| Compound | Symmetry | Case | Functional | Remark | Result | observed |
|---|---|---|---|---|---|---|
| (11$\bar{2}$0)-oriented rhombohedral Ga$_2$InRhSc$_4$ surface | #166 | 7.1 Å film | PBEsol | - | surface energy 1.2 J/m2 | - |
| hexagonal Fe$_2$Si | #189 | at 6 GPa | WC | - | density of states within about 0.2 eV of the Fermi level 0.890 states/eV per atom; spin polarisation near the Fermi level -18.36 %; largest spin moment on one atom 1.770 μB | - |
| rhombohedral YLa$_3$O$_6$ | #148 | holes | r2SCAN + spin-orbit coupling | The holes are so heavy that they may hop rather than move in bands, which the calculation assumes | Seebeck coefficient at 300 K (doping 1e+18 per cm³) 785 μV/K; Seebeck coefficient at 300 K (doping 1e+19 per cm³) 587 μV/K; Seebeck coefficient at 300 K (doping 1e+20 per cm³) 389 μV/K; Seebeck coefficient at 300 K (doping 1e+21 per cm³) 190 μV/K | - |
| cubic ScCu$_3$Ba$_4$O$_9$ | #223 | at 300 K | r2SCAN | - | frequency below which heat is carried (50%) 61 cm-1; frequency below which heat is carried (90%) 149 cm-1 | - |
| monoclinic MnBeSi$_2$O$_6$ | #15 | - | r2SCAN+U | - | theoretical least direct gap 4.04 eV | - |
| Pd2AgSb | P4/mmm | - | PBEsol | - | formation energy -0.3 eV/atom | - |
| cubic NaSbO$_3$ | #227 | - | r2SCAN | - | theoretical least direct gap 2.69 eV; theoretical band gap with spin-orbit coupling 2.48 eV | NaSbO3 (ilmenite, R-3): band gap 3.6 eV |
| orthorhombic Sc$_4$Se$_3$S | #65 | - | r2SCAN | - | wavelength (dip in reflectance) 440 nm; reflectance (dip in reflectance) 9 % | - |